r²SCAN predicts that Ba4Nb2TcO12 (space group R3m) has a mean Bader charge (Ba) of 1.62 e, a mean Bader charge (Nb) of 2.78 e, a mean Bader charge (Tc) of 2.49 e and a mean Bader charge (O) of -1.21 e.
r²SCAN predicts that Zr4GeP (space group P4/mcc) has a mean Bader charge (Zr) of 0.80 e, a mean Bader charge (Ge) of -1.56 e and a mean Bader charge (P) of -1.65 e.
r²SCAN predicts that Tl3Cr2PaS6 (space group C2/m) has a mean Bader charge (Tl) of 0.36 e, a mean Bader charge (Cr) of 1.36 e, a mean Bader charge (Pa) of 2.31 e and a mean Bader charge (S) of -1.02 e.
r2SCAN+rVV10 predicts that TiSeS (space group R3m) has a mean Bader charge (Ti) of 1.78 e, a mean Bader charge (Se) of -0.81 e and a mean Bader charge (S) of -0.97 e.
r²SCAN predicts that Nb2MoSb (space group Ama2) has a mean Bader charge (Nb) of 0.57 e, a mean Bader charge (Mo) of -0.19 e and a mean Bader charge (Sb) of -0.95 e.
r²SCAN predicts that Mg2IrGa6 (space group P-3m1) has a mean Bader charge (Mg) of 1.61 e, a mean Bader charge (Ir) of -2.09 e and a mean Bader charge (Ga) of -0.19 e.
r²SCAN predicts that Sc4ZrIn2 (space group P-1) has a mean Bader charge (Sc) of 1.04 e, a mean Bader charge (Zr) of -0.20 e and a mean Bader charge (In) of -1.97 e.
r²SCAN gives Ni3Ge2 (space group Pmma) a mean Bader charge (Ni) of -0.12 e and a mean Bader charge (Ge) of 0.18 e.
r2SCAN+U gives perovskite europium manganite a mean Bader charge (Eu) of 1.96 e, a mean Bader charge (Mn) of 1.86 e and a mean Bader charge (O) of -1.28 e.